{"formula": "monoclinic K₃InPu₂S₆", "sg": "C2/m", "xc": "HSE06 hybrid DFT", "calculated Eg (direct) [eV]": 2.24}
{"formula": "triclinic Tl₂U₃O₈(TeO₃)₂", "sg": "P1̄", "xc": "HSE06 hybrid DFT", "calculated Eg (direct) [eV]": 3.88, "calculated band gap in the presence of spin-orbit coupling [eV]": 3.48, "calculated smallest direct gap including spin–orbit coupling (SOC) [eV]": 3.58}